Computed values

Calculations on orthorhombic Fe<sub>14</sub>CoAl [Cmmm] with DFT (r2SCAN) yield a G-modulus of 79 GPa and a Young modulus of 206 GPa.
With DFT (r2SCAN), we obtain for CaNiRh [Imma] a G-modulus of 53.1 GPa, a Young modulus of 138 GPa, a Poisson's ratio (μ) of 0.30, a theoretical density of 6.86 g/cm^3, a bulk modulus under hydrostatic loading of 114 GPa and a universal anisotropy factor A<sub>U</sub> of 0.20.
Calculations on monoclinic GaHf<sub>5</sub>S<sub>8</sub> [C2/m] with DFT (r2SCAN) yield a G-modulus of 32.9 GPa, a Young modulus of 82.6 GPa, a Poisson's ratio (μ) of 0.26, a theoretical density of 6.80 g/cm^3, a bulk modulus under hydrostatic loading of 55.0 GPa and a universal anisotropy factor A<sub>U</sub> of 0.67.
Calculations on rhombohedral AcGaF<sub>6</sub> [R-3m] with DFT (r2SCAN) yield a G-modulus of 45.0 GPa, a Young modulus of 119 GPa, a Poisson's ratio (μ) of 0.32, a theoretical density of 6.67 g/cm^3, a bulk modulus under hydrostatic loading of 111 GPa and a universal anisotropy factor A<sub>U</sub> of 0.49.
With r²SCAN+rVV10, we obtain for orthorhombic CsRbCdSnTe<sub>4</sub> [I222] a G-modulus of 11 GPa and a Young modulus of 28 GPa.
With DFT (r2SCAN), we obtain for hexagonal LaPdSb [P6<sub>3</sub>mc] a G-modulus of 34 GPa and a Young modulus of 90 GPa.
Calculations on monoclinic sodium cadmium sulfate (Na<sub>2</sub>Cd(SO<sub>4</sub>)<sub>2</sub>) [C2/c] with DFT (r2SCAN) yield a G-modulus of 25.5 GPa, a Young modulus of 65.0 GPa, a Poisson's ratio (μ) of 0.27, a theoretical density of 3.60 g/cm^3, a bulk modulus under hydrostatic loading of 45.6 GPa and a universal anisotropy factor A<sub>U</sub> of 0.75.
With DFT (r2SCAN), we obtain for cubic MgIrPtZn [F-43m] a G-modulus of 82.8 GPa, a Young modulus of 216 GPa, a Poisson's ratio (μ) of 0.30, a theoretical density of 13.9 g/cm^3, a bulk modulus under hydrostatic loading of 182 GPa and a universal anisotropy factor A<sub>U</sub> of 0.78.
With DFT (r2SCAN), we obtain for orthorhombic Sn<sub>3</sub>SbF<sub>9</sub> [Pbcm] a G-modulus of 10.3 GPa, a Young modulus of 25.7 GPa, a Poisson's ratio (μ) of 0.25, a theoretical density of 4.75 g/cm^3, a bulk modulus under hydrostatic loading of 16.2 GPa and a universal anisotropy factor A<sub>U</sub> of 1.2.
Calculations on Ca5In2N4 [Cmce] with DFT (r2SCAN) yield a G-modulus of 48.2 GPa, a Young modulus of 118 GPa, a Poisson's ratio (μ) of 0.23, a theoretical density of 3.88 g/cm^3, a bulk modulus under hydrostatic loading of 71.6 GPa and a universal anisotropy factor A<sub>U</sub> of 0.10.
Calculations on monoclinic Tb<sub>4</sub>Mg<sub>3</sub>Co<sub>2</sub> [P2/m] with DFT (r2SCAN) yield a G-modulus of 24 GPa and a Young modulus of 62 GPa.
Calculations on Cu3CoSe4 [P-43m] with DFT (r2SCAN) yield a G-modulus of 19.4 GPa, a Young modulus of 49.5 GPa, a Poisson's ratio (μ) of 0.28, a theoretical density of 5.72 g/cm^3, a bulk modulus under hydrostatic loading of 37.3 GPa and a universal anisotropy factor A<sub>U</sub> of 0.00.